{"compound": "Bi2 Cr1 Fe1 O6", "space_group": "R3, #146", "method": "r²SCAN with spin-orbit coupling in second variation", "orbital moment of the most magnetic atom in r2SCAN [μB]": 0.016}